formula, symmetry, functional, result
orthorhombic Cu₃GaY₂, Imm2, r2SCAN, field gradient Vzz (Ga) 8.84 ×10²¹ V/m²; field gradient's asymmetry (Ga) 0.27; quadrupole coupling size (Ga) 36.6 MHz; highest NQR line (Ga) 18.5 MHz
tetragonal Fe₄Zn₈Zr, I4/mmm, r2SCAN, field gradient Vzz (Zr) 6.98 ×10²¹ V/m²; field gradient's asymmetry (Zr) 0.00; quadrupole coupling size (Zr) 29.7 MHz; highest NQR line (Zr) 8.91 MHz; field gradient Vzz (Fe) -8.75 ×10²¹ V/m²; field gradient's asymmetry (Fe) 0.59
cubic BNi₆Sr₂, Fm3̄m, r2SCAN, field gradient Vzz (Sr) 0.00 ×10²¹ V/m²; field gradient Vzz (Ni) -0.40 ×10²¹ V/m²; field gradient's asymmetry (Ni) 0.00; quadrupole coupling size (Ni) 1.55 MHz; highest NQR line (Ni) 0.774 MHz; field gradient Vzz (B) 0.00 ×10²¹ V/m²
TiCuGe, P-62m, r2SCAN, field gradient Vzz (Ti) -1.23 ×10²¹ V/m²; field gradient's asymmetry (Ti) 0.13; quadrupole coupling size (Ti) 7.36 MHz; highest NQR line (Ti) 1.58 MHz; field gradient Vzz (Cu) -0.34 ×10²¹ V/m²; field gradient's asymmetry (Cu) 0.83
monoclinic CdHfO₅Si, C2/c, r2SCAN, field gradient Vzz (Cd) -18.1 ×10²¹ V/m²; field gradient's asymmetry (Cd) 0.92; field gradient Vzz (Hf) -22.7 ×10²¹ V/m²; field gradient's asymmetry (Hf) 0.25; quadrupole coupling size (Hf) 1853 MHz; highest NQR line (Hf) 395 MHz
monoclinic CoMnPt₆, C2/m, r2SCAN, field gradient Vzz (Mn) -0.33 ×10²¹ V/m²; quadrupole coupling size (Mn) 2.61 MHz; highest NQR line (Mn) 0.783 MHz; field gradient Vzz (Co) 5.70 ×10²¹ V/m²; field gradient's asymmetry (Co) 0.01
orthorhombic In₂RuY, Cmcm, r2SCAN, field gradient Vzz (Y) 8.58 ×10²¹ V/m²; field gradient's asymmetry (Y) 0.94; field gradient Vzz (Ru) -7.10 ×10²¹ V/m²; field gradient's asymmetry (Ru) 0.54; quadrupole coupling size (Ru) 79.0 MHz; highest NQR line (Ru) 22.5 MHz
monoclinic cobaltous hydroxide, C2/m, r2SCAN+U+rVV10, field gradient Vzz (Co) 10.7 ×10²¹ V/m²; field gradient's asymmetry (Co) 0.18; quadrupole coupling size (Co) 109 MHz; highest NQR line (Co) 23.3 MHz; field gradient Vzz (O) 11.5 ×10²¹ V/m²; field gradient's asymmetry (O) 0.03
monoclinic RbS₂SeSiTl, C2/m, r2SCAN+rVV10, field gradient Vzz (Rb) 2.38 ×10²¹ V/m²; field gradient's asymmetry (Rb) 0.17; quadrupole coupling size (Rb) 7.67 MHz; highest NQR line (Rb) 3.85 MHz; field gradient Vzz (Tl) -7.96 ×10²¹ V/m²; field gradient's asymmetry (Tl) 0.43
Cr3Mn2Ga2, R-3m, r2SCAN, field gradient Vzz (Mn) -1.32 ×10²¹ V/m²; field gradient's asymmetry (Mn) 0.00; quadrupole coupling size (Mn) 10.5 MHz; highest NQR line (Mn) 3.16 MHz; field gradient Vzz (Ga) 3.09 ×10²¹ V/m²; field gradient's asymmetry (Ga) 0.00
orthorhombic CaMgO₄Sn, Imma, r2SCAN, field gradient Vzz (Ca) 0.29 ×10²¹ V/m²; field gradient's asymmetry (Ca) 0.46; quadrupole coupling size (Ca) 0.284 MHz; highest NQR line (Ca) 0.059 MHz; field gradient Vzz (Mg) -1.32 ×10²¹ V/m²; field gradient's asymmetry (Mg) 0.95
orthorhombic RhSc₃Y, Pmmn, r2SCAN, field gradient Vzz (Y) -4.81 ×10²¹ V/m²; field gradient's asymmetry (Y) 0.37; field gradient Vzz (Rh) -15.5 ×10²¹ V/m²; field gradient's asymmetry (Rh) 0.92
monoclinic C₆H₆BrCuNO₄, P2₁/c, r2SCAN+rVV10, field gradient Vzz (N) 4.80 ×10²¹ V/m²; field gradient's asymmetry (N) 0.42; quadrupole coupling size (N) 2.37 MHz; highest NQR line (N) 2.03 MHz; field gradient Vzz (Cu) -14.8 ×10²¹ V/m²; field gradient's asymmetry (Cu) 0.21
Pd5Au2Te, I4/mmm, r2SCAN, field gradient Vzz (Te) -3.63 ×10²¹ V/m²; field gradient's asymmetry (Te) 0.00
triclinic Ag₃C₂O₆, P1̄, r2SCAN+rVV10, field gradient Vzz (C) 2.65 ×10²¹ V/m²; field gradient's asymmetry (C) 0.36
trigonal Ge₂MgPt₂Y, P3̄m1, r2SCAN, field gradient Vzz (Ge) 12.9 ×10²¹ V/m²; field gradient's asymmetry (Ge) 0.00; quadrupole coupling size (Ge) 61.0 MHz; highest NQR line (Ge) 10.2 MHz